DFT results

According to r²SCAN, BaSc2(P2O7)2 [#2] has a bulk modulus under hydrostatic loading of 45.0 GPa.
According to r²SCAN, Y2Bi2O7 [#4] has a bulk modulus under hydrostatic loading of 108 GPa.
At the r²SCAN level, Tl2Al2Sb2O7 [#164] shows a bulk modulus under hydrostatic loading of 41.9 GPa.
At the r²SCAN level, V2Ru3Zn [#123] shows a bulk modulus under hydrostatic loading of 237 GPa.
At the r²SCAN level, CaNi3Cu2 [#191] shows a bulk modulus under hydrostatic loading of 121 GPa.
At the r²SCAN level, Pt2O3F2 [#2] shows a bulk modulus under hydrostatic loading of 132 GPa.
At the r²SCAN level, La2Ni [C2/m] shows a bulk modulus under hydrostatic loading of 31.5 GPa.
According to r²SCAN, Sr2Ni3IrGe4 [#115] has a bulk modulus under hydrostatic loading of 97.7 GPa.